According to DFT-PBEsol, NiCoLa2O6 (#148) (remark: doubtful) has a lowest optical phonon at the zone centre (negative if imaginary) of 60.83 cm⁻¹.
At the MACE-MPA-0 (machine-learned potential) level, ZrRuNiZn (F-43m) shows a lowest optical phonon at the zone centre (negative if imaginary) of 164.3 cm⁻¹.
According to hybrid DFT (HSE06), Ni2Zr2Ca (#139) (on the lattice of CaZr2Ir2) has a lowest optical phonon at the zone centre (negative if imaginary) of 94.85 cm⁻¹.
At the BLYP+U level, TiHfN2O (#107) (+0.8% biaxial strain in the (110) plane) shows a lowest optical phonon at the zone centre (negative if imaginary) of 171.0 cm⁻¹, a mean electronic relative permittivity of 6.481 and a long-wavelength refractive index (mean over directions) of 2.546.
At the MACE-MPA-0+D3(BJ) (machine-learned potential) level, copper metavanadate (#2) (+1% uniaxial strain along [001]) shows a lowest optical phonon at the zone centre (negative if imaginary) of 100.2 cm⁻¹.
According to DFT-PBEsol, L12 Pd3Pt has a lowest optical phonon at the zone centre (negative if imaginary) of 141.9 cm⁻¹, an electron-phonon coupling constant λ of 0.376 and an electrons' mean free path at 300 K of 6.847 nm.
According to DFT-PBEsol, Ga2In5N5As2 (#160) (at 3 GPa) has a lowest optical phonon at the zone centre (negative if imaginary) of 16.77 cm⁻¹.
According to MACE-MPA-0 (machine-learned potential), Bi2BaO6 (#162) has a lowest optical phonon at the zone centre (negative if imaginary) of 72.96 cm⁻¹.